First-principles data

NaRbO2 (Imm2)
functional: LDA
lowest q = 0 optical phonon frequency ν_opt (minus sign if imaginary): 140.7 cm⁻¹

Pd5Al (P-62m, hexagonal)
functional: r²SCAN
principal EFG component Vzz at the Al site: 0.05 ×10²¹ V/m²
ηQ(Al): 0.00
size of the Al NMR quadrupolar coupling CQ: 0.176 MHz
highest Al NQR frequency: 0.053 MHz

Ag2BeGeSe4 (I-4), Li on Be's site, in the growth that favours it most
functional: r2SCAN with HSE06 band edges
formation energy ΔEf with the Fermi level at the center of the bandgap: 0.18 eV

Sb8S9 (R-3m)
functional: r2SCAN+rVV10
remark: metallic, and in good metals electrons carry most of the heat
B/G ratio: 1.68
vl: 3.51 km s⁻¹
shear sound velocity: 2.02 km s⁻¹
average acoustic velocity: 2.24 km s⁻¹
Debye temperature θD: 227 K
κL,min: 0.49 W/(m·K)